First-principles data

[DFT (r2SCAN)] copper gallium germanide (Cu6GaGe) [Pmm2]: distance to the convex hull = 12 meV/atom, energy of cohesion = 3.80 eV/atom, DOS at the Fermi level = 0.29 per eV per atom, bare electronic specific heat coefficient γ = 5.44 mJ/(mol K²), mass per unit volume = 8.87 g cm⁻³
[DFT (r2SCAN)] Mg3Ag2Ga4 intermetallic [C2/m]: distance to the convex hull = 26 meV/atom, energy of cohesion = 2.60 eV/atom, DOS at the Fermi level = 0.27 per eV per atom, bare electronic specific heat coefficient γ = 5.76 mJ/(mol K²), mass per unit volume = 5.67 g cm⁻³
[DFT (r2SCAN)] Sc3CoSb2 [Pnma]: distance to the convex hull = 55 meV/atom, energy of cohesion = 4.46 eV/atom, DOS at the Fermi level = 0.45 per eV per atom, bare electronic specific heat coefficient γ = 6.36 mJ/(mol K²), mass per unit volume = 5.69 g cm⁻³, formation energy per atom including spin-orbit coupling = -0.804 eV/atom
[DFT (r2SCAN)] ordered HfSb0.25As0.25P0.5 [P-6m2]: distance to the convex hull = 4 meV/atom, energy of cohesion = 5.93 eV/atom, DOS at the Fermi level = 0.21 per eV per atom, bare electronic specific heat coefficient γ = 0.98 mJ/(mol K²), mass per unit volume = 10.3 g cm⁻³, formation energy per atom including spin-orbit coupling = -1.225 eV/atom
[DFT (r2SCAN)] LaAg2Al2 [I4/mmm]: distance to the convex hull = 29 meV/atom, energy of cohesion = 3.74 eV/atom, DOS at the Fermi level = 0.52 per eV per atom, bare electronic specific heat coefficient γ = 6.10 mJ/(mol K²), mass per unit volume = 6.31 g cm⁻³
[DFT (r2SCAN)] Hf3Ni12Zn [P4/mmm]: distance to the convex hull = 17 meV/atom, energy of cohesion = 5.17 eV/atom, DOS at the Fermi level = 0.26 per eV per atom, bare electronic specific heat coefficient γ = 9.8 mJ/(mol K²), mass per unit volume = 11.11 g cm⁻³, formation energy per atom including spin-orbit coupling = -0.396 eV/atom
[DFT (r2SCAN)] TiV2Mn3 intermetallic [P4/mmm]: distance to the convex hull = 0.0 meV/atom, energy of cohesion = 4.15 eV/atom, DOS at the Fermi level = 0.52 per eV per atom, bare electronic specific heat coefficient γ = 7.32 mJ/(mol K²), mass per unit volume = 6.55 g cm⁻³
[DFT (r2SCAN)] yttrium zirconium cobalt boride (YZrCo6B4) [Pmmm]: distance to the convex hull = 44 meV/atom, energy of cohesion = 5.69 eV/atom, DOS at the Fermi level = 0.22 per eV per atom, bare electronic specific heat coefficient γ = 6.2 mJ/(mol K²), mass per unit volume = 7.62 g cm⁻³
[DFT (r2SCAN)] barium silver germanide (BaAgGe2) [Cmcm]: distance to the convex hull = 54 meV/atom, energy of cohesion = 3.59 eV/atom, DOS at the Fermi level = 0.27 per eV per atom, bare electronic specific heat coefficient γ = 2.56 mJ/(mol K²), mass per unit volume = 6.12 g cm⁻³
[r2SCAN+rVV10] Ac4Bi2N2S [C2/m]: distance to the convex hull = 17 meV/atom, energy of cohesion = 5.21 eV/atom, DOS at the Fermi level = 0.16 per eV per atom, bare electronic specific heat coefficient γ = 3.42 mJ/(mol K²), mass per unit volume = 8.43 g cm⁻³, formation energy per atom including spin-orbit coupling = -1.533 eV/atom
[DFT (r2SCAN)] Zr8Ru3Zn intermetallic [P4/mmm]: distance to the convex hull = 28 meV/atom, energy of cohesion = 5.88 eV/atom, DOS at the Fermi level = 0.78 per eV per atom, bare electronic specific heat coefficient γ = 22.0 mJ/(mol K²), mass per unit volume = 7.83 g cm⁻³
[DFT (r2SCAN)] LuIrSi [Pnma]: distance to the convex hull = 0.0 meV/atom, energy of cohesion = 6.56 eV/atom, DOS at the Fermi level = 0.28 per eV per atom, bare electronic specific heat coefficient γ = 2.01 mJ/(mol K²), mass per unit volume = 12.87 g cm⁻³, formation energy per atom including spin-orbit coupling = -1.182 eV/atom
[DFT (r2SCAN)] V3Pd5 intermetallic [Cmmm]: distance to the convex hull = 51 meV/atom, energy of cohesion = 4.56 eV/atom, DOS at the Fermi level = 0.99 per eV per atom, bare electronic specific heat coefficient γ = 18.64 mJ/(mol K²), mass per unit volume = 9.71 g cm⁻³
[DFT (r2SCAN)] F2NaS2V [P21/m]: distance to the convex hull = 231 meV/atom, energy of cohesion = 4.12 eV/atom, DOS at the Fermi level = 0.30 per eV per atom, bare electronic specific heat coefficient γ = 4.20 mJ/(mol K²), mass per unit volume = 2.86 g cm⁻³
[DFT (r2SCAN)] V4MnRh5 intermetallic [P4/mmm]: distance to the convex hull = 36 meV/atom, energy of cohesion = 5.33 eV/atom, DOS at the Fermi level = 0.81 per eV per atom, bare electronic specific heat coefficient γ = 19.1 mJ/(mol K²), mass per unit volume = 9.38 g cm⁻³
[DFT (r2SCAN)] MgCu4Ag intermetallic [F-43m]: distance to the convex hull = 14 meV/atom, energy of cohesion = 3.42 eV/atom, DOS at the Fermi level = 0.32 per eV per atom, bare electronic specific heat coefficient γ = 4.50 mJ/(mol K²), mass per unit volume = 7.81 g cm⁻³